Computed values

| formula | space group | method | remark | result |
|---|---|---|---|---|
| Sc₆Si | P2₁, No. 4 | r2SCAN | the magnetic order is undecided | magnetic moment 2.44 μB per formula unit |
| samarium monosulphide | Fm3̄m, No. 225 | SCAN | other calculations of this phase find no net moment | total magnetic moment 5.87 μB per formula unit |
| Sr₂RhIr₃ | R3̄m, No. 166 | PBEsol | - | total spin moment per formula unit 0.00 μB |
| GaCoF₆ | R3̄, No. 148 | PBEsol+U | another spin order may be lower | net magnetic moment 4.0 μB per formula unit |